platinum; r2SCAN; E_f: 0.00 eV atom⁻¹
cadmium disulfate (P21/c); r2SCAN; elastic tensor component C46: 8.5 GPa
VIr3 (P63/mmc); PBEsol; DOS within ~0.2 eV of EF: 0.397 states/eV per atom
C19H13BrO3S (P-1); r2SCAN+rVV10; electron occupation of the 2p subshell per carbon atom: 2.8; C 2p-band center vs. VBM (occupied states): -5.12 eV; electron occupation of the 1s subshell per hydrogen atom: 0.7; H 1s-band center vs. VBM (occupied states): -6.02 eV; electron occupation of the 2p subshell per oxygen atom: 4.5; O 2p-band center vs. VBM (occupied states): -4.53 eV